First-principles data

## AgAlGeSe4 in I-4
r2SCAN+rVV10 results
unit-cell volume: 347.9 Å³
number of atoms in the cell: 14

## W-Co-Pt compound WCoPt₆ in C2/m
r2SCAN results
unit-cell volume (Z = 2): 238.1 Å³

## sodium thallium ruthenium bromide NaTlRuBr₆ in C2
r2SCAN+rVV10 results
unit-cell volume (Z = 2): 567.9 Å³

## CdCaAsCl in P-6m2
PET-OMat-S+D3(BJ) (machine-learned potential) results
unit-cell volume (4 atoms): 112.8 Å³

## Sc₂PSb in C2/m
r2SCAN+SOC results
unit-cell volume: 174.9 Å³
number of atoms in the cell: 8
volume per atom: 21.86 Å³

## Ba-Mg-Cd-Ga compound BaMg₂CdGa in I4mm
AM05 results
unit-cell volume (Z = 2): 269.4 Å³
volume per atom: 26.94 Å³

## ScTlGeI6 in P312
PET-MAD-S 1.6 (machine-learned potential) results
unit-cell volume (9 atoms): 384.4 Å³

## Mg-Y-Pd compound Mg₂YPd₃ in P4/mmm
PET-MAD-S 1.6 (machine-learned potential) results
unit-cell volume (6 atoms): 106.8 Å³